Calculated properties

Crystal  Space group  System  Functional  Remark  Result  lab value
SrAg2F6  P21/m  -  DFT (r2SCAN)  -  elastic constant (C44) 20.3 GPa; elastic constant (C55) 22.4 GPa; elastic constant (C66) 26.0 GPa; elastic constant (C15) 2.0 GPa; elastic constant (C25) -4.3 GPa; elastic constant (C35) -3.0 GPa  -
MgBeSn2As4  I-4  electrons  r2SCAN+SOC  The undoped crystal's own electrons and holes change the coefficient by 10 μV/K or more up to 10¹⁸ per cm³ at 900 K, and the second set's often at heavier doping and lower temperature too. Those values hang on the gap, and on giving electrons and holes the same relaxation time. r2SCAN usually makes a gap too narrow. HSE06 gives these bands a gap of 1.20 eV  Seebeck coefficient at 300 K (doping 1e+18 per cm³) -378 μV/K; Seebeck coefficient at 300 K (doping 1e+19 per cm³) -193 μV/K; Seebeck coefficient at 300 K (doping 1e+20 per cm³) -65 μV/K; Seebeck coefficient at 300 K (doping 1e+21 per cm³) -36 μV/K  -
Ba₃ScIr₂O₉  P3̄m1  -  hybrid DFT (HSE06)  -  sizes of the largest moments within atomic spheres (Ir) 0.74 μB; sizes of the largest moments within atomic spheres (O) 0.21 μB  -
PbSe  Cmcm  -  HSE06+SOC  -  undoped conductivity over relaxation time (600 K) 0.0021 ×10¹⁸ per Ω m s; undoped conductivity over relaxation time (900 K) 0.075 ×10¹⁸ per Ω m s  -
Ag₂Ga₂SeS₃  C2  -  DFT (r2SCAN)  -  largest Pockels coefficient 3.97 pm/V; largest n3r 68.0 pm/V; largest n3r over the permittivity along the field 7.14 pm/V  -
C₈H₁₄Cu₂N₆O₅  C2/c  -  r2SCAN+rVV10  -  mean Bader charge (Cu) 1.11 e; mean Bader charge (C) 1.06 e; mean Bader charge (O) -1.24 e; mean Bader charge (N) -1.32 e; mean Bader charge (H) 0.24 e  -
Ba₂RhCu₃Sb₄  P4̄m2  -  DFT (r2SCAN)  -  plasma frequency 3.41 eV; rms Fermi velocity 5.33 ×10⁵ m/s; resistivity times mean free path 25.2 ×10⁻¹⁶ Ω m²; lowest plasma frequency 1.67 eV; highest plasma frequency 4.01 eV; resistivity times mean free path along best axis 18.7 ×10⁻¹⁶ Ω m²  -
SrSn₂As₂  R3̄m  -  r2SCAN+rVV10  -  states at Fermi level with spin-orbit coupling 0.017 per eV per atom  -
VCrMnSi  F4̄3m  -  r2SCAN+SOC  -  orbital moments (spins along a, V) -0.011 μB; orbital moments (spins along a, Cr) 0.007 μB; orbital moments (spins along a, Mn) 0.018 μB; orbital moments (spins along a, Si) 0.003 μB  -
LaAuO  P4/nmm  -  DFT-LDA  doubtful: the gap is so narrow that the bands may be crossed or inverted  calculated band gap 0.11 eV  -
InAlN₂  R3̄m  at 3 GPa  DFT (PBEsol)  doubtful  mean lattice thermal conductivity at 300 K 14.56 W/(m K); lattice thermal conductivity along the c axis at 300 K 14.65 W/(m K); mean lattice thermal conductivity at 300 K with a single isotope of each element 14.58 W/(m K)  -
Fe₂TiGe  P4/mmm  -  DFT (r2SCAN)  -  magnetic moment 1.08 μB per atom  -
Zr₈Ga₄CN₃  P3̄m1  -  DFT (r2SCAN)  -  elastic constant (C11) 278 GPa; elastic constant (C12) 83.0 GPa; elastic constant (C13) 94.6 GPa; elastic constant (C33) 252 GPa; elastic constant (C44) 106 GPa; elastic constant (C14) 0.3 GPa  -
ScZr₅N₄  C2/m  (111̄) surface  DFT (r2SCAN)  -  work function 2.94 eV  -
K2HgCl4·H2O  Pbam  (001) surface, ending in K2Cl2 over 2 H, from the bulk band edges  hybrid DFT (HSE06)  -  surface ionization energy 6.42 eV  -
MoCrAs2  Imm2  -  DFT (r2SCAN)  -  quadrupole coupling size (Cr) 4.05 MHz; highest NQR line (Cr) 2.24 MHz  -
Rh₆Zn₅Sn  Cmmm  -  DFT (r2SCAN)  -  nearest neighbours (Rh–Zn) 2.57 Å; nearest neighbours (Rh–Sn) 2.64 Å  -
Zr4Nb3  P21/m  -  DFT (r2SCAN)  -  nearest neighbours (Nb–Nb) 2.69 Å; nearest neighbours (Zr–Nb) 2.91 Å; nearest neighbours (Zr–Zr) 2.92 Å  -
K3NaFe2O8  P-3m1  -  r2SCAN+U  -  elastic constant (C11) 63.5 GPa; elastic constant (C12) 22.0 GPa; elastic constant (C13) 16.2 GPa; elastic constant (C33) 80.3 GPa; elastic constant (C44) 16.9 GPa; elastic constant (C14) -4.6 GPa  -
Fm-3m Pt(111) on Pnnm In4Se3(010)  -  -  r2SCAN+rVV10  this method failed a lab check: work of separation  work of separation 1.72 J/m²  -
Cd₅Se₃Te₂  R3m  -0.75% uniaxial strain along [0001]  MACE-MPA-0 (machine-learned potential)  -  energy relative to the unstrained cell 0.292 meV/atom; uniaxial stress, positive in tension -0.380 GPa  -
Sc₂Ru₃Si  P6₃/mmc  -  DFT (r2SCAN)  the magnetic order is undecided  largest atomic moment 0.69 μB; magnetisation 0.22 T; size of the spin polarisation at Fermi level 4 %; lead of parallel spins over the best other order 2 meV per magnetic atom  -
InGaAs₂  Cm  +1.5% biaxial strain in the (001) plane  DFT (r2SCAN)  -  calculated smallest direct gap 0.253 eV  unstrained Ga0.5In0.5As (alloy, F-43m): band gap = 0.81 eV
La4Te3S4  C2/m  holes  HSE06+SOC  -  highest power factor over relaxation time (300 K) 13 ×10¹⁰ W/(m K² s); highest power factor over relaxation time (600 K) 15 ×10¹⁰ W/(m K² s); highest power factor over relaxation time (900 K) 15 ×10¹⁰ W/(m K² s)  -
Cs₂AlH₅  P4/mmm  -  r2SCAN+SOC  -  hole mass (harmonic mean over directions) 1.048 m_e  -
SnGe₇Te₈  R3m  -  hybrid DFT (HSE06)  -  calculated band gap with spin-orbit coupling 0.51 eV  -
Sr₂Pd₂Sb₃  Cmcm  -  r2SCAN+rVV10  -  volume 25.5 Å³ per atom  -
NaGd₃Ti₂Sb₂O₁₄  C2/m  -  DFT (r2SCAN)  -  quadrupole coupling size (Sb) 94.8 MHz; highest NQR line (Sb) 25.9 MHz  -
SrCrVO₅  C2/c  -  r2SCAN+U  -  field gradient Vzz (Sr) 11.0 ×10²¹ V/m²; field gradient's asymmetry (Sr) 0.47; quadrupole coupling size (Sr) 81.0 MHz; highest NQR line (Sr) 13.3 MHz; field gradient Vzz (Cr) -14.2 ×10²¹ V/m²; field gradient's asymmetry (Cr) 0.08  -
wurtzite-stannite Cu₂ZnGeS₄  Pmn2₁  antisite Zn on the Cu sublattice (ZnCu), in the growth that favours it most  r2SCAN with HSE06 band edges  -  formation energy with Fermi level at valence band top (charge +1) -0.20 eV  -
HoYCr₂O₈  F222  -  r2SCAN+U shifted to the HSE06 gap  -  refractive index at long wavelengths 2.16; electronic permittivity 4.65; refractive index at 589 nm 2.52; birefringence at long wavelengths 0.172; birefringence at 589 nm 0.132; onset of direct absorption at 1 per μm 2.31 eV  -
NiTa₂O₆  P4₂/mnm  -  r2SCAN+U  -  rms displacement along one axis at 298 K (Ni) 0.067 Å; rms displacement along one axis at 298 K (Ta) 0.078 Å; rms displacement along one axis at 298 K (O) 0.074 Å  -